{"formula": "Cu2FeInS4", "sg": "I-42m", "xc": "r2SCAN", "density of states effective mass for electrons [m₀]": 3.8, "effective density of states in the conduction band at 300 K [cm^-3]": 1.8e+20, "energy distance to the next-lowest conduction band with the same spin orientation [eV]": 0.01, "hole eff. mass [m₀]": 1.6, "valence band DOS mass [m₀]": 2.4, "effective valence band density of states (300 K) [cm^-3]": 9.1e+19}
{"formula": "monoclinic Mn6O7F5", "sg": "C2", "xc": "r2SCAN+U", "density of states effective mass for electrons [m₀]": 5.5, "effective density of states in the conduction band at 300 K [cm^-3]": 3.3e+20, "energy distance to the next-lowest conduction band with the same spin orientation [eV]": 0.24, "hole eff. mass [m₀]": 5.7, "valence band DOS mass [m₀]": 6.4, "effective valence band density of states (300 K) [cm^-3]": 4e+20}
{"formula": "orthorhombic La3InS6", "sg": "Cmc2_1", "xc": "r2SCAN+rVV10", "density of states effective mass for electrons [m₀]": 3.5, "effective density of states in the conduction band at 300 K [cm^-3]": 1.6e+20, "energy separation between the two lowest conduction bands [eV]": 0.00, "hole eff. mass [m₀]": 1.9, "valence band DOS mass [m₀]": 3.8, "effective valence band density of states (300 K) [cm^-3]": 1.8e+20}
{"formula": "Y3In3ZrSe8", "sg": "R-3m", "xc": "r2SCAN+rVV10", "density of states effective mass for electrons [m₀]": 1.3, "effective density of states in the conduction band at 300 K [cm^-3]": 3.6e+19, "energy separation between the two lowest conduction bands [eV]": 0.19, "hole eff. mass [m₀]": 0.24, "valence band DOS mass [m₀]": 0.27, "effective valence band density of states (300 K) [cm^-3]": 3.5e+18}
{"formula": "monoclinic SrHf(PO4)2", "sg": "C2/m", "xc": "r2SCAN", "density of states effective mass for electrons [m₀]": 2.3, "effective density of states in the conduction band at 300 K [cm^-3]": 9e+19, "energy separation between the two lowest conduction bands [eV]": 0.37, "hole eff. mass [m₀]": 4.1, "valence band DOS mass [m₀]": 8.0, "effective valence band density of states (300 K) [cm^-3]": 5.7e+20}
{"formula": "triclinic C20H20N2O8", "sg": "P-1", "xc": "r2SCAN+rVV10", "density of states effective mass for electrons [m₀]": 4.3, "effective density of states in the conduction band at 300 K [cm^-3]": 2.2e+20, "energy separation between the two lowest conduction bands [eV]": 0.17, "hole eff. mass [m₀]": 44, "valence band DOS mass [m₀]": 20, "effective valence band density of states (300 K) [cm^-3]": 2.2e+21}
{"formula": "monoclinic KCON5", "sg": "P2_1/c", "xc": "r2SCAN", "density of states effective mass for electrons [m₀]": 9.6, "effective density of states in the conduction band at 300 K [cm^-3]": 7.4e+20, "energy separation between the two lowest conduction bands [eV]": 0.00, "hole eff. mass [m₀]": 13, "valence band DOS mass [m₀]": 16, "effective valence band density of states (300 K) [cm^-3]": 1.6e+21}
{"formula": "orthorhombic C6H4N4S", "sg": "Pbcn", "xc": "r2SCAN+rVV10", "density of states effective mass for electrons [m₀]": 4.2, "effective density of states in the conduction band at 300 K [cm^-3]": 2.2e+20, "energy separation between the two lowest conduction bands [eV]": 0.00, "hole eff. mass [m₀]": 3.5, "valence band DOS mass [m₀]": 5.8, "effective valence band density of states (300 K) [cm^-3]": 3.5e+20}
{"formula": "orthorhombic KBBr4", "sg": "Pmn2_1", "xc": "r2SCAN+rVV10", "density of states effective mass for electrons [m₀]": 2.2, "effective density of states in the conduction band at 300 K [cm^-3]": 7.9e+19, "energy separation between the two lowest conduction bands [eV]": 0.09, "hole eff. mass [m₀]": 2.8, "valence band DOS mass [m₀]": 5.2, "effective valence band density of states (300 K) [cm^-3]": 2.9e+20}
{"formula": "Ag2CoGaF7", "sg": "Imma", "xc": "r2SCAN+U", "density of states effective mass for electrons [m₀]": 0.52, "effective density of states in the conduction band at 300 K [cm^-3]": 9.4e+18, "energy distance to the next-lowest conduction band with the same spin orientation [eV]": 1.87, "hole eff. mass [m₀]": 8.0, "valence band DOS mass [m₀]": 6.5, "effective valence band density of states (300 K) [cm^-3]": 4.2e+20}
{"formula": "monoclinic AgBr2Cl", "sg": "Cm", "xc": "r2SCAN+rVV10", "density of states effective mass for electrons [m₀]": 1.0, "effective density of states in the conduction band at 300 K [cm^-3]": 2.5e+19, "energy separation between the two lowest conduction bands [eV]": 3.70, "hole eff. mass [m₀]": 1.1, "valence band DOS mass [m₀]": 1.6, "effective valence band density of states (300 K) [cm^-3]": 4.9e+19}
{"formula": "hexagonal K2S2", "sg": "P-62m", "xc": "r2SCAN+rVV10", "density of states effective mass for electrons [m₀]": 0.84, "effective density of states in the conduction band at 300 K [cm^-3]": 1.9e+19, "energy separation between the two lowest conduction bands [eV]": 0.20, "hole eff. mass [m₀]": 2.2, "valence band DOS mass [m₀]": 3.6, "effective valence band density of states (300 K) [cm^-3]": 1.7e+20}